DFT results

We ran r²SCANh on orthorhombic MnFePo$_2$ [Pccm, orthorhombic] and found that its energy gap at the r²SCANh level is 1.26 eV and its ΔE$_g$ (smallest vertical gap minus band gap, r²SCANh) is 0.03 eV.